Calculated properties

[r²SCAN] BaFeOsP2 [I-4m2, #119]: conventional cell volume = 193.2 Å³, number of formula units Z = 2
[r2SCAN+rVV10] C4H4ClN3 [P21/c, #14]: cell volume V (48 atoms) = 533.3 Å³
[PET-MAD-S 1.6 (machine-learned potential)] AgAt [F-43m]: unit cell volume = 304.5 Å³, number of atoms in the cell = 8, volume per atom = 38.06 Å³
[r²SCAN] Al5As2Sb3 [Cm, #8]: cell volume V = 533.4 Å³, number of formula units Z = 2, volume per atom = 26.67 Å³
[PBEsol] Au4Al [I4/m]: unit-cell volume = 165.3 Å³, number of formula units Z = 2
[r2SCAN+U] Ra2La3Cu2AmO10 [Amm2]: volume of the unit cell (36 atoms) = 552.6 Å³
[r2SCAN+rVV10] PbBi2Te3Se [Pm]: volume of the unit cell = 468.6 Å³, number of atoms in the cell = 14
[PBEsol] MgCl2 [P42/mnm]: cell volume = 129.3 Å³, number of atoms in the cell = 6, volume per atom = 21.55 Å³